Computed values

At the r²SCAN level, Ti2NbB6 (space group #166) shows a phonon-limited resistivity at 300 K along the most conductive direction (r2SCAN) of 5.60 uOhm cm.